First-principles data

r²SCAN with HSE06 band edges run on Sr5Si3 on Si(110), with segregated In (remark: this method failed its lab check) finished: n-type Schottky barrier = 0.72 eV, p-type Schottky barrier = 0.40 eV
r²SCAN with HSE06 band edges run on InAlP2(110)/Sc2Pt interface (remark: this method failed its lab check) finished: n-type Schottky barrier = 0.85 eV, p-type Schottky barrier = 1.39 eV